Computed values

Q: What does r2SCAN+rVV10 give for Ba2BiTe (#63)?
A: The density of states at the Fermi level with spin-orbit coupling is 0.31 per eV per atom.

Q: What does r2SCAN meta-GGA give for ZrTaFeRu (#99)?
A: The density of states at the Fermi level with spin-orbit coupling is 0.50 per eV per atom and the cohesive energy including spin-orbit coupling is 6.28 eV atom⁻¹.

Q: What does r2SCAN meta-GGA give for SrAu9Bi2 (#166)?
A: The density of states at the Fermi level with spin-orbit coupling is 0.38 per eV per atom.

Task: estimate the r2SCAN meta-GGA result for ScHfAu4 (#12).
Answer: density of states at the Fermi level with spin-orbit coupling 0.18 per eV per atom

Q: What does r2SCAN meta-GGA give for Ti4Nb4Sn3 (#139)?
A: The density of states at the Fermi level with spin-orbit coupling is 0.94 per eV per atom.

Q: What does r2SCAN meta-GGA give for FeNi2Ir (#59)?
A: The density of states at the Fermi level with spin-orbit coupling is 0.42 per eV per atom and the cohesive energy including spin-orbit coupling is 5.13 eV atom⁻¹.

Q: What does r2SCAN meta-GGA give for FePd12Sn3 (#123)?
A: The density of states at the Fermi level with spin-orbit coupling is 0.42 per eV per atom.

Task: estimate the r2SCAN meta-GGA result for La6CoRh2Pt (R3).
Answer: density of states at the Fermi level with spin-orbit coupling 0.72 per eV per atom and cohesive energy including spin-orbit coupling 4.89 eV atom⁻¹

Q: What does r2SCAN meta-GGA give for Ta2Nb6Mo (#2)?
A: The density of states at the Fermi level with spin-orbit coupling is 1.21 per eV per atom.

Q: What does r2SCAN meta-GGA give for HfIrAl (#62)?
A: The density of states at the Fermi level with spin-orbit coupling is 0.44 per eV per atom and the cohesive energy including spin-orbit coupling is 6.35 eV atom⁻¹.

Q: What does r2SCAN meta-GGA give for ZrW6Mo (P4/mmm)?
A: The density of states at the Fermi level with spin-orbit coupling is 0.39 per eV per atom.

Q: What does r2SCAN meta-GGA give for Mg3AuGa (C2/m)?
A: The density of states at the Fermi level with spin-orbit coupling is 0.33 per eV per atom.

Task: estimate the r2SCAN meta-GGA result for ordered ScPt2Ge0.5Si0.5 (#38).
Answer: density of states at the Fermi level with spin-orbit coupling 0.27 per eV per atom

Q: What does r2SCAN meta-GGA give for Ag2Au5Zn (#139)?
A: The density of states at the Fermi level with spin-orbit coupling is 0.30 per eV per atom.

Q: What does r2SCAN meta-GGA give for Co4Rh3Ir2 (#12)?
A: The density of states at the Fermi level with spin-orbit coupling is 0.78 per eV per atom and the cohesive energy including spin-orbit coupling is 5.21 eV atom⁻¹.

Task: estimate the r2SCAN meta-GGA result for HfMo2Mn9 (#8).
Answer: density of states at the Fermi level with spin-orbit coupling 0.69 per eV per atom